## Ag2ZnSiTe4 (#82)
MPB, on r2SCAN with the gap of HSE06 results
shortest wavelength at which a waveguide's dispersion is anomalous: 969 nm

## bismuth orthosilicate (#220)
MPB, on r2SCAN with the gap of HSE06 results
shortest wavelength at which a waveguide's dispersion is anomalous: 642 nm